DFT results

V (110)–CeO₂ (111) interface by r²SCAN+rVV10 (remark: this method failed a lab check: a work of adhesion's change between two substrates) → work of separation (WoS) 3.32 J/m2, adhesion work (no more than twice the surface energy of the metal) 3.32 J/m2, angle of contact 82 degrees
Te (101̄0)/HfS₂ (0001) by r²SCAN+rVV10 → work of interfacial separation 0.23 J/m2, shortest interatomic distance across the interface 3.34 Å, interface dipole Δ -0.28 eV
Pt(111) on In2O3(01−12) (corundum structure) by r²SCAN+rVV10 (remark: this method failed a lab check: a work of adhesion's change between two substrates) → work of separation (WoS) 1.94 J/m2, adhesion work (no more than twice the surface energy of the metal) 1.94 J/m2, angle of contact 94 degrees
ZrGeTe₄ (010)/SnO₂ (100) by r²SCAN+rVV10 → work of interfacial separation 0.228 J/m2, shortest interatomic distance across the interface 2.92 Å, interface dipole Δ -1.32 eV
NbP (101)/ThSiO₄ (110) by r²SCAN+rVV10 (remark: this method failed a lab check: work of separation) → work of interfacial separation 1.07 J/m2
LiBr (110)/RuSb₂ (110) by r²SCAN+rVV10 → work of interfacial separation 0.34 J/m2, shortest interatomic distance across the interface 2.90 Å, interface dipole Δ -0.19 eV
Sb₂Te₃ (0001)/Ca₂SnO₄ (010) by r²SCAN+rVV10 → work of interfacial separation 0.46 J/m2, shortest interatomic distance across the interface 2.16 Å, interface dipole Δ 1.04 eV
HoRh (110)/AlP (110) by r²SCAN+rVV10 (remark: this method failed a lab check: work of separation) → work of interfacial separation 2.04 J/m2